{"compound": "CsTbMgTe3", "space_group": "Cmcm, #63", "method": "r2SCAN+rVV10 shifted to the HSE06 gap", "refractive index n_a at 589 nm": 2.78, "index of refraction for b-polarized light (589 nm)": 2.51, "refractive index at 589 nm for light polarized along c": 2.69}
{"compound": "C6H2N2S2", "space_group": "P-1, #2", "method": "r2SCAN+rVV10 shifted to the HSE06 gap", "principal refractive index at 589 nm (axis inclined 40° to c)": 1.59, "refractive index at 589 nm for light polarized at 42° to a": 2.26, "RI at 589 nm (vibration direction 38° from b)": 2.48}
{"compound": "SrAgAlF6", "space_group": "P-31c", "method": "r2SCAN shifted to the HSE06 gap", "ordinary refractive index at 589 nm": 1.49, "refractive index at 589 nm for light polarized along c": 1.48}
{"compound": "K2SeBr2Cl4", "space_group": "I4/mmm, #139", "method": "r2SCAN+rVV10 shifted to the HSE06 gap", "ordinary refractive index at 589 nm": 2.27, "refractive index at 589 nm for light polarized along c": 2.60}
{"compound": "CsLi2P", "space_group": "R-3m", "method": "r2SCAN+rVV10 shifted to the HSE06 gap", "ordinary refractive index at 589 nm": 2.57, "refractive index at 589 nm for light polarized along c": 2.91}
{"compound": "C4H4BrCu3N6", "space_group": "P-1, #2", "method": "r2SCAN+rVV10 shifted to the HSE06 gap", "refractive index at 589 nm for light polarized at 37° to a": 1.88, "principal refractive index at 589 nm (axis inclined 47° to c)": 2.06, "RI at 589 nm (vibration direction 21° from b)": 2.11}
{"compound": "Li2BiPaO6", "space_group": "R-3, #148", "method": "r2SCAN shifted to the HSE06 gap", "ordinary refractive index at 589 nm": 2.14, "refractive index at 589 nm for light polarized along c": 2.20}
{"compound": "ordered NaBr0.25Cl0.75O3", "space_group": "R3, #146", "method": "r2SCAN shifted to the HSE06 gap", "ordinary refractive index at 589 nm": 1.66, "refractive index at 589 nm for light polarized along c": 1.64}
{"compound": "RbAuSeS2", "space_group": "C2/c, #15", "method": "r2SCAN+rVV10 shifted to the HSE06 gap", "principal refractive index at 589 nm (axis inclined 18° to c)": 2.41, "index of refraction for b-polarized light (589 nm)": 2.49, "refractive index at 589 nm for light polarized at 35° to a": 2.99}
{"compound": "C6H12PON3", "space_group": "R3m, #160", "method": "r2SCAN+rVV10 shifted to the HSE06 gap", "ordinary refractive index at 589 nm": 1.69, "refractive index at 589 nm for light polarized along c": 1.76}
{"compound": "C38H38O2", "space_group": "P-1, #2", "method": "r2SCAN+rVV10 shifted to the HSE06 gap", "RI at 589 nm (vibration direction 44° from b)": 1.75, "principal refractive index at 589 nm (axis inclined 40° to c)": 1.98, "RI at 589 nm (vibration direction 46° from b)": 2.39}
{"compound": "C10H12Br4O", "space_group": "P21, #4", "method": "r2SCAN+rVV10 shifted to the HSE06 gap", "index of refraction for b-polarized light (589 nm)": 1.72, "refractive index at 589 nm for light polarized at 21° to a": 1.78, "principal refractive index at 589 nm (axis inclined 22° to c)": 1.87}